At the DFT-PBEsol level, CuGa3P2S2 (No. 115) shows an effective mass of electrons of 0.12 m_0.
According to r2SCAN+U, F5MnMo (No. 15) has an effective mass of electrons of 1.10 m_0.
At the DFT-PBEsol level, Cl6KNaSr2 (No. 146) (+0.75% [11-20] uniaxial strain) shows an effective mass of electrons of 0.43 m_0.
According to DFT-r2SCAN, AgCmS2 (No. 14) has an effective mass of electrons of 0.55 m_0.
According to DFT-r2SCAN, AuIO2Sr2 (No. 166) has an effective mass of electrons of 0.62 m_0.
According to r2SCAN+U, Fe8O9 (No. 2) has an effective mass of electrons of 36.00 m_0.
According to DFT-r2SCAN, PbGa2Sb2O7 (R32) has an effective mass of electrons of 0.96 m_0.
According to DFT-r2SCAN, GaO6SnTa (No. 163) has an effective mass of electrons of 0.82 m_0.
At the SCAN+rVV10 level, MgPb3Sn2Te6 (No. 12) (remark: doubtful) shows an effective mass of electrons of 0.19 m_0.
According to r2SCAN+rVV10, BrH2I3U2 (No. 156) has an effective mass of electrons of 1.20 m_0.
At the r2SCAN+rVV10 level, C6H22B10Ge2 (No. 13) shows an effective mass of electrons of 2.80 m_0.
According to r2SCAN+U, FeNaO6Sr3 (No. 167) has an effective mass of electrons of 5.70 m_0.
At the PBEsol+D3 level, cadmium metastannate (CdSnO3) (No. 161) shows an effective mass of electrons of 0.13 m_0.
At the DFT (LDA) level, AlGaPSb (No. 160) shows an effective mass of electrons of 0.28 m_0.
At the r2SCAN+U+rVV10 level, Na6MnI2Br6 (Fm-3m) shows an effective mass of electrons of 0.36 m_0.
At the r2SCAN+rVV10 level, CdGa2Po4 (No. 82) shows an effective mass of electrons of 0.06 m_0.
At the r2SCAN+rVV10 level, AgCd2GaTe4 (I-42m) shows an effective mass of electrons of 0.10 m_0.
According to r2SCAN+rVV10, BLiP2Rb2 (No. 12) has an effective mass of electrons of 0.69 m_0.
According to r2SCAN+D3(BJ), Pt2S3Se3Ti (No. 148) (superlattice with a 2 + 2 repeat) has an effective mass of electrons of 1.45 m_0.
At the r2SCAN+rVV10 level, CsCuPuTe3 (No. 63) shows an effective mass of electrons of 7.40 m_0.
At the DFT-r2SCAN level, La5AgS8 (F-43m) shows an effective mass of electrons of 0.71 m_0.
According to DFT-PBEsol, PbSe5Sr4 (No. 139) (fixed Sr4PbS5 cell) has an effective mass of electrons of 0.16 m_0.
At the DFT-r2SCAN level, EuO8P2Rb3 (No. 164) shows an effective mass of electrons of 10.00 m_0.
According to DFT-r2SCAN, F6K2Pu (No. 71) has an effective mass of electrons of 15.00 m_0.